Task: estimate the AM05 result for NiCo2Pd [P4mm].
Answer: unit cell volume 45.94 Å³ and number of formula units Z 1

Q: What does DFT-PBEsol give for Ag2Ga2S3Te [C2]?
A: The unit-cell volume is 366.4 Å³ and the number of formula units Z is 2.

Task: estimate the PET-OMAD-S (machine-learned potential) result for MoRh2Zn [I4/mmm].
Answer: unit cell volume (Z = 2) 110.3 Å³ and volume per atom 13.79 Å³

Task: estimate the r2SCAN+D4 result for Ag2CuSO4 [I4/mmm].
Answer: cell volume (32 atoms) 405.1 Å³

Q: What does PET-MAD-S 1.6 (machine-learned potential) give for D019 YAl3 [P6_3/mmc]?
A: The conventional cell volume (8 atoms) is 156.6 Å³.

Q: What does SevenNet-l3i5 (machine-learned potential) give for Cu2HgSnTe4 [Ama2]?
A: The volume of the unit cell is 993.3 Å³, the number of atoms in the cell is 32 and the volume per atom is 31.04 Å³.

Q: What does DFT-r2SCAN give for Y4AsS3 [I4/mmm]?
A: The cell volume (16 atoms) is 352.5 Å³.

Q: What does PET-OMat-S (machine-learned potential) give for B2 BePd?
A: The unit-cell volume (Z = 1) is 22.58 Å³ and the volume per atom is 11.29 Å³.

Task: estimate the DFT-r2SCAN result for Na2SrP4O12 [I-4].
Answer: unit cell volume 511.9 Å³, number of atoms in the cell 38 and volume per atom 13.47 Å³

Task: estimate the mBEEF result for Ti4IrPd [P4/mmm].
Answer: unit cell volume 92.50 Å³, number of formula units Z 1 and volume per atom 15.42 Å³

Q: What does DFT-PBEsol give for Nb5Cu [P4/mmm]?
A: The unit cell volume is 99.27 Å³ and the number of formula units Z is 1.

Task: estimate the PET-OMat-S (machine-learned potential) result for BeHg3S4 [P-43m].
Answer: cell volume V (8 atoms) 185.1 Å³